Calculated properties

C8H6I4 [#2]
functional: rVV10
unit cell volume: 297.3 Å³
number of atoms in the cell: 18

Sn4SSeTe2 [#166]
functional: PBEsol
unit cell volume (hexagonal axes, 24 atoms): 668.1 Å³
volume per atom: 27.84 Å³

PbY3C [#221]
functional: r2SCAN
unit cell volume (Z = 1): 118.2 Å³

Pd2AgScIn2 [#107]
functional: MACE-MPA-0 (machine-learned potential)
unit cell volume: 450.3 Å³
number of atoms in the cell: 24

MgSiS4 [#12]
functional: r2SCAN
unit cell volume: 504.5 Å³
number of formula units Z: 4
volume per atom: 21.02 Å³

In3Al2P2N2As [Pm]
functional: PET-OMat-S (machine-learned potential)
unit cell volume (Z = 2): 400.3 Å³

AlCuCoHf [#25]
functional: PBEsol
unit cell volume (4 atoms): 56.37 Å³

CuKO [#139]
functional: r2SCAN
unit cell volume (Z = 8): 470.4 Å³

Sn3O2F2 [#62]
functional: r²SCAN+rVV10
unit cell volume (Z = 4): 485.5 Å³

Cd2Sr3Li5 [#65]
functional: r²SCAN+rVV10
unit cell volume (Z = 2): 613.8 Å³

V12Rh3Si [Pmmm]
functional: r2SCAN
unit cell volume (16 atoms): 211.5 Å³
volume per atom: 13.22 Å³

rock-salt SnSe
functional: PBE
unit cell volume (8 atoms): 221.0 Å³